Simulation summary

orthorhombic Ag2SnTe3 (space group Cmc21), hole transport by HSE06+SOC -> thermoelectric power at room temperature and a carrier density of 1e+18 cm⁻³ 398 μV K⁻¹, thermoelectric power at room temperature and a carrier density of 1e+19 cm⁻³ 218 μV K⁻¹, thermoelectric power at room temperature and a carrier density of 1e+20 cm⁻³ 93 μV K⁻¹, thermoelectric power at room temperature and a carrier density of 1e+21 cm⁻³ 30 μV K⁻¹
orthorhombic CaLa2O4 (space group Pnma), electrons as charge carriers by HSE06+SOC -> thermoelectric power at room temperature and a carrier density of 1e+18 cm⁻³ -503 μV K⁻¹, thermoelectric power at room temperature and a carrier density of 1e+19 cm⁻³ -308 μV K⁻¹, thermoelectric power at room temperature and a carrier density of 1e+20 cm⁻³ -140 μV K⁻¹
monoclinic Ge2Se3S (space group Cm), electrons as charge carriers by HSE06+SOC -> thermoelectric power at room temperature and a carrier density of 1e+18 cm⁻³ -406 μV K⁻¹, thermoelectric power at room temperature and a carrier density of 1e+19 cm⁻³ -215 μV K⁻¹, thermoelectric power at room temperature and a carrier density of 1e+20 cm⁻³ -70 μV K⁻¹
Y2AgF7 (space group R-3m), electrons by r²SCAN+SOC -> thermoelectric power at room temperature and a carrier density of 1e+18 cm⁻³ -484 μV K⁻¹, thermoelectric power at room temperature and a carrier density of 1e+19 cm⁻³ -290 μV K⁻¹, thermoelectric power at room temperature and a carrier density of 1e+20 cm⁻³ -120 μV K⁻¹, thermoelectric power at room temperature and a carrier density of 1e+21 cm⁻³ -19 μV K⁻¹
monoclinic Cu2GaAlSe2S2 (space group C2), electrons as charge carriers by HSE06+SOC -> thermoelectric power at room temperature and a carrier density of 1e+18 cm⁻³ -283 μV K⁻¹, thermoelectric power at room temperature and a carrier density of 1e+19 cm⁻³ -114 μV K⁻¹, thermoelectric power at room temperature and a carrier density of 1e+20 cm⁻³ -31 μV K⁻¹
monoclinic RbAuCl4 (rubidium tetrachloroaurate) (space group C2/c), electrons as charge carriers by HSE06+SOC (remark: The electrons are so heavy that they may hop rather than move in bands, which the calculation assumes) -> thermoelectric power at room temperature and a carrier density of 1e+18 cm⁻³ -768 μV K⁻¹, thermoelectric power at room temperature and a carrier density of 1e+19 cm⁻³ -569 μV K⁻¹, thermoelectric power at room temperature and a carrier density of 1e+20 cm⁻³ -371 μV K⁻¹, thermoelectric power at room temperature and a carrier density of 1e+21 cm⁻³ -171 μV K⁻¹
orthorhombic HgZnTe2 (space group Pmn21), electrons as charge carriers by HSE06+SOC -> thermoelectric power at room temperature and a carrier density of 1e+18 cm⁻³ -166 μV K⁻¹, thermoelectric power at room temperature and a carrier density of 1e+19 cm⁻³ -52 μV K⁻¹
rhombohedral HgCdTeS (space group R3m), hole transport by HSE06+SOC -> thermoelectric power at room temperature and a carrier density of 1e+20 cm⁻³ 59 μV K⁻¹
rhombohedral AgAsO3 (space group R-3), hole transport by HSE06+SOC -> thermoelectric power at room temperature and a carrier density of 1e+18 cm⁻³ 732 μV K⁻¹, thermoelectric power at room temperature and a carrier density of 1e+19 cm⁻³ 533 μV K⁻¹, thermoelectric power at room temperature and a carrier density of 1e+20 cm⁻³ 336 μV K⁻¹, thermoelectric power at room temperature and a carrier density of 1e+21 cm⁻³ 145 μV K⁻¹
orthorhombic SrNb6O16 (space group Amm2), electrons as charge carriers by HSE06+SOC -> thermoelectric power at room temperature and a carrier density of 1e+18 cm⁻³ -550 μV K⁻¹, thermoelectric power at room temperature and a carrier density of 1e+19 cm⁻³ -357 μV K⁻¹, thermoelectric power at room temperature and a carrier density of 1e+20 cm⁻³ -189 μV K⁻¹, thermoelectric power at room temperature and a carrier density of 1e+21 cm⁻³ -37 μV K⁻¹
black P (space group Cmce), electrons by HSE06+SOC -> thermoelectric power at room temperature and a carrier density of 1e+18 cm⁻³ -340 μV K⁻¹, thermoelectric power at room temperature and a carrier density of 1e+19 cm⁻³ -164 μV K⁻¹, thermoelectric power at room temperature and a carrier density of 1e+20 cm⁻³ -94 μV K⁻¹, thermoelectric power at room temperature and a carrier density of 1e+21 cm⁻³ -41 μV K⁻¹
marcasite-type cobalt diantimonide, hole transport by HSE06+SOC -> thermoelectric power at room temperature and a carrier density of 1e+18 cm⁻³ 0 μV K⁻¹, thermoelectric power at room temperature and a carrier density of 1e+19 cm⁻³ 0 μV K⁻¹, thermoelectric power at room temperature and a carrier density of 1e+20 cm⁻³ 0 μV K⁻¹, thermoelectric power at room temperature and a carrier density of 1e+21 cm⁻³ 1 μV K⁻¹
monoclinic Sr2Ca(BO3)2 (space group C2/m), hole transport by r²SCAN+SOC -> thermoelectric power at room temperature and a carrier density of 1e+18 cm⁻³ 640 μV K⁻¹, thermoelectric power at room temperature and a carrier density of 1e+19 cm⁻³ 442 μV K⁻¹, thermoelectric power at room temperature and a carrier density of 1e+20 cm⁻³ 245 μV K⁻¹, thermoelectric power at room temperature and a carrier density of 1e+21 cm⁻³ 74 μV K⁻¹
orthorhombic RuSbAs (space group Pmn21), hole transport by r²SCAN+SOC (remark: The undoped crystal's own electrons and holes change the coefficient by 10 μV/K or more up to 10¹⁹ per cm³ at 600 K and up to 10²⁰ at 900 K, and the second set's often at heavier doping and lower temperature too. Those values hang on the gap, and on giving electrons and holes the same relaxation time. r2SCAN usually makes a gap too narrow. HSE06 gives these bands a gap of 0.72 eV) -> thermoelectric power at room temperature and a carrier density of 1e+18 cm⁻³ 569 μV K⁻¹, thermoelectric power at room temperature and a carrier density of 1e+19 cm⁻³ 377 μV K⁻¹, thermoelectric power at room temperature and a carrier density of 1e+20 cm⁻³ 217 μV K⁻¹, thermoelectric power at room temperature and a carrier density of 1e+21 cm⁻³ 100 μV K⁻¹
rhombohedral SnGe7Te8 (space group R3m), hole transport by HSE06+SOC -> thermoelectric power at room temperature and a carrier density of 1e+18 cm⁻³ 466 μV K⁻¹, thermoelectric power at room temperature and a carrier density of 1e+19 cm⁻³ 275 μV K⁻¹, thermoelectric power at room temperature and a carrier density of 1e+20 cm⁻³ 113 μV K⁻¹, thermoelectric power at room temperature and a carrier density of 1e+21 cm⁻³ 23 μV K⁻¹
CuSnIrS4 (space group Imma), holes by r²SCAN+SOC (remark: The undoped crystal's own electrons and holes change the coefficient by 10 μV/K or more up to 10¹⁹ per cm³ at 900 K, and the second set's often at heavier doping and lower temperature too. Those values hang on the gap, and on giving electrons and holes the same relaxation time. r2SCAN usually makes a gap too narrow. HSE06 gives these bands a gap of 1.54 eV) -> thermoelectric power at room temperature and a carrier density of 1e+18 cm⁻³ 586 μV K⁻¹, thermoelectric power at room temperature and a carrier density of 1e+19 cm⁻³ 388 μV K⁻¹, thermoelectric power at room temperature and a carrier density of 1e+20 cm⁻³ 199 μV K⁻¹, thermoelectric power at room temperature and a carrier density of 1e+21 cm⁻³ 54 μV K⁻¹